crystal; symmetry; case; theory; remark; result
non-crystalline Si0.53Al0.47O1.24N0.35; -; -; r2SCAN with HSE06's shift; a learned potential made the glass; "calculated Tauc gap 5.423 eV; refractive index at 633 nm 1.691"
RbSeH; P21/m; -; r2SCAN+rVV10; -; "rms displacement at 298 K (Rb, a) 0.200 Å; rms displacement at 298 K (Rb, b) 0.190 Å; rms displacement at 298 K (Rb, c) 0.188 Å; rms displacement at 298 K (H, a) 0.288 Å; rms displacement at 298 K (H, b) 0.337 Å; rms displacement at 298 K (H, c) 0.326 Å"
TbKTe4; P4/nbm; -; r2SCAN+rVV10 shifted to the HSE06 gap; -; "refractive index at long wavelengths 3.07; electronic permittivity 9.44; refractive index at 589 nm 4.28; birefringence at long wavelengths 0.933; birefringence at 589 nm 2.305; onset of direct absorption at 1 per μm 1.88 eV"
NpCrHgO6; C2/c; -; r²SCAN; -; magnetic moment 0.33 μB/atom
Bi2Sr2Ba2O; I4/mmm; -; PBEsol+D3; -; "hole mass (harmonic mean over directions) 0.179 m_e; shear modulus (Hill average) 21.62 GPa; Young's modulus (Hill average) 54.83 GPa; elastic constant C11 84.28 GPa; elastic constant C12 17.21 GPa; elastic constant C13 22.55 GPa"
Y4Pt3Sn; Pmm2; -; r²SCAN; -; volume 23.4 Å³/atom
Ni8MoV; P4/m; +0.8% strain applied along the [100] axis; HSE; -; calculated band gap 0.00 eV
film of tetragonal SrO2(001) on hexagonal CdSe(10-10); -; -; r2SCAN+rVV10 with HSE06 band edges; -; "valence offset (film less substrate) -0.99 eV; conduction offset (film less substrate) 2.26 eV"
NbRuCu; P63/mmc; -; GGA-PBEsol; -; bulk modulus 238 GPa
CoMnSi2 (110) surface; P21; -; r²SCAN; -; surface energy 1.90 J/m2
PaFeCo2O6; R3; -; r2SCAN+U; -; "effective density of valence states at 300 K 8.2e+20 per cm³; distance to the next valence band of its spin 0.00 eV; distance to the valence top of the other spin 0.04 eV"
Sc2I3; C2/m; -; r2SCAN+D3(BJ); -; "lattice constant a 18.32 Å; lattice constant b 3.859 Å; lattice constant c 10.42 Å"
CdZn3O8; R-3; -; r2SCAN+rVV10; -; "hole mass (harmonic mean over directions) 1.275 m_e; energy of mixing from ZnO2 and CdO2 in the Pa-3 structure 18.47 meV/atom"
TaCu2F8; P-3m1; -; r2SCAN+U; -; "field gradient Vzz (Cu) 8.29 ×10²¹ V/m²; field gradient's asymmetry (Cu) 0.00; quadrupole coupling size (Cu) 44.1 MHz; highest NQR line (Cu) 22.0 MHz; field gradient Vzz (Ta) 23.3 ×10²¹ V/m²; field gradient's asymmetry (Ta) 0.00"
MnTaTi3; C2/m; -; r²SCAN; -; "interband ε2 (0.5 eV) 86; interband ε2 (0.75 eV) 50; interband ε2 (1 eV) 32; interband ε2 (1.25 eV) 29; interband ε2 (1.5 eV) 29; interband ε2 (2 eV) 30"
SnNa2TeO6; P21/c; -; r²SCAN; -; static dielectric constant 12.1